Calculated properties

Task: estimate the r²SCAN result for cubic Ru2CrGa [Fm-3m, #225].
Answer: imaginary part of the interband dielectric function at 0.5 eV 35, imaginary part of the interband dielectric function at 0.75 eV 18, imaginary part of the interband dielectric function at 1 eV 15, imaginary part of the interband dielectric function at 1.25 eV 26, imaginary part of the interband dielectric function at 1.5 eV 36 and imaginary part of the interband dielectric function at 2 eV 36

Task: estimate the r2SCAN+rVV10 result for a P-3m1 Sc2C (0001)/P6_3/mmc Sr (0001) stack.
Answer: shortest film–substrate distance 3.48 Å and work function difference (film minus the substrate) 1.58 eV

Task: estimate the PET-MAD-S 1.6+D3(BJ) (machine-learned potential) result for CdIn2GeN4 [I-42m].
Answer: C44 91.38 GPa, Poisson's ratio (Hill) 0.324, speed of sound (longitudinal, polycrystalline) 5.776 km s⁻¹, polycrystalline transverse sound velocity 2.949 km s⁻¹ and Debye temperature ΘD from the average sound velocity 406.2 K

Q: What does r²SCAN give for orthorhombic BaCa3Rh [Pmma, #51]?
A: The bulk resistivity times mean free path along the axis where the product is largest is 63.6 ×10⁻¹⁶ Ω m² and the degree of transport spin polarisation is -14 %.

Task: estimate the r²SCAN result for rhombohedral Ag6GeF12 [R-3, #148].
Answer: bulk resistivity times mean free path along the axis where the product is largest 335 ×10⁻¹⁶ Ω m² and degree of transport spin polarisation -100 %

Task: estimate the r²SCAN result for K3Nb8O21 [P63/mcm].
Answer: Λ at κ_cum/κL = 0.5 (r2SCAN phonon BTE, 300 K) 12.0 nm and 4-phonon to total scattering rate ratio for heat-carrying modes (phonon BTE, r2SCAN, 300 K) 14.9 %

Q: What does r2SCAN with spin–orbit coupling give for RbLi2InCl6 [R-3]?
A: The spin-orbit-induced spin splitting in the valence band is 0.00 meV, the spin-splitting parameter α of the valence band is 0.00 eV Å, the spin-orbit-induced spin splitting in the conduction band is 0.00 meV and the conduction band spin splitting parameter αc is 0.00 eV Å.

Q: What does r²SCAN give for orthorhombic Pt2Si3 [Pnma, #62]?
A: The density of states at the Fermi energy including spin-orbit interaction is 0.20 per eV per atom and the E_coh with spin-orbit coupling is 5.37 eV/atom.

Q: What does HSE give for zinc at the aluminum position (site 3 of 3) in monoclinic In4GaAl3P8 [Pm, #6] (1 out of 6)?
A: The theoretical widest DOS gap near the Fermi level EF is 1.922 eV and the theoretical highest occupied to lowest unoccupied eigenvalue gap is 0.000 eV.

Task: estimate the r²SCAN result for the (110) facet of tetragonal Ir2Al3 [I4/mmm, #139].
Answer: E_vac − EF 4.85 eV

Q: What does r2SCAN+rVV10 with HSE06 band edges give for the P2_1/c XeF4 (10-2)/Pnma CaZrO3 (001) interface?
A: The barrier height for holes going from the film to the substrate is -1.89 eV and the barrier height for electrons going from the substrate to the film is -2.88 eV.

Task: estimate the a photovoltaic cell's simulation (drift-diffusion, with G0W0's gap and AMSET on r2SCAN's bands) result for tetragonal Cd4BeTe5 [I-4, #82] (light: lamp, lifetime: 1, gap: G0W0, bands: semilocal).
Answer: photovoltaic efficiency η under lamplight 21.4 %, Voc under lamp light 1.05 V, short-circuit current per unit incident power under lamp illumination 249 mA/W and FF (lamp illumination) 81 %

Q: What does r2SCAN+rVV10 give for La8GeP5 [I-4]?
A: The EFG Vzz (Ge) is 1.92 ×10²¹ V/m², the ηQ(Ge) is 0.00, the modulus of the germanium nuclear quadrupole coupling e²Qq/h is 9.09 MHz and the max. NQR freq. (Ge) is 1.51 MHz.

Q: What does r²SCAN give for AmN [Fm-3m]?
A: The Am local moment is 5.60 μ_B and the N local moment is -0.37 μ_B.

Task: estimate the r2SCAN+rVV10 result for monolayer MoS2 on As(01-12).
Answer: energy per unit area to separate the interface into unrelaxed slabs 0.389 J/m^2, vertical distance between the monolayer and the surface 3.22 Å, contact work function 4.59 eV and E_vac(with sheet) − E_vac(without sheet) 0.0233 eV

Task: estimate the PET-OMat-S (machine-learned potential) result for VRuNiAu [Pmmm].
Answer: lowest zone-centre optic mode frequency (negative when imaginary) -60.23 cm-1